First-principles data

CoPtSi (P4/nmm) | SOGGA11 | volume of the unit cell: 77.79 Å³ | number of atoms in the cell: 6 | volume per atom: 12.97 Å³
rock-salt HfN (Fm-3m) | PBEsol+SOC | volume of the unit cell (8 atoms): 90.60 Å³
Cu2SiSe3 (#36) | DFT (r2SCAN) | volume of the unit cell: 496.6 Å³ | number of formula units Z: 4
CrRuCN (R3m) | DFT (PBE) | volume of the unit cell (hexagonal axes, 12 atoms): 116.6 Å³